We ran band alignment in G0W0 (on r2SCAN's bands) on the monoclinic BiCaO3 (010) surface (P21/c) (remark: about 0.8 eV more on a face of like energy; the crystal distorts in a learned potential) and found that its E_CBM − E(H⁺/H₂) at pH 7 (G0W0, vacuum energy scale) is 0.19 eV.